{"formula": "thiospinel copper cobalt sulfide(110) surface", "case": "S-terminated, with Co beneath and, on the other side, CuCoS2-terminated, with S beneath", "xc": "r²SCAN", "mean surface energy [J/m²]": 1.03, "mean tensile surface stress averaged over directions [N/m]": 0.6}
{"formula": "Nb3W2Al", "sg": "#123", "case": "at the lattice parameters of V3W2Al", "xc": "r²SCAN", "mean distance to the nearest neighbour [Å]": 2.646, "mean distance from the Nb site to its 14 nearest neighbours [Å]": 2.833}